Simulation summary

- M-type lutetium orthotantalate: DFT (LDA) unit cell volume 272.1 Å³, number of atoms in the cell 24
- hexagonal Ge4HfRu6 (P-6m2): DFT (r2SCAN) volume of the unit cell 165.2 Å³, number of atoms in the cell 11
- FeCr2O6 (P42/mnm): r2SCAN+U cell volume (Z = 2) 175.1 Å³, volume per atom 9.730 Å³
- cubic CoFe2Si (Fm-3m): DFT (r2SCAN) (remark: doubtful) unit cell volume 178.7 Å³, number of formula units Z 4
- gahnite (zinc aluminate): DFT-PBEsol unit cell volume (56 atoms) 531.0 Å³, volume per atom 9.481 Å³
- WPtRh (P4/nmm): PET-OMat-S (machine-learned potential) cell volume V (Z = 2) 91.65 Å³
- tetragonal CaPt3Y2 (P4/mmm): DFT (LDA) unit cell volume 120.3 Å³, number of atoms in the cell 6, volume per atom 20.05 Å³
- rhombohedral Ge12Pb3Si (R3m): DFT-PBEsol cell volume (hexagonal axes, Z = 3) 1238 Å³, volume per atom 25.78 Å³
- orthorhombic CaGa4La (Imm2): hybrid DFT (HSE06) conventional cell volume (12 atoms) 268.3 Å³
- Sr5IrSnN2 (P4/mmm): r2SCAN+rVV10 unit cell volume (Z = 1) 248.3 Å³
- monoclinic Ba6S5Te (C2/m): SevenNet-0 (machine-learned potential) cell volume (24 atoms) 851.3 Å³
- monoclinic AlBrHgSe (Cm): DFT-PBEsol conventional cell volume 244.8 Å³, number of atoms in the cell 8, volume per atom 30.60 Å³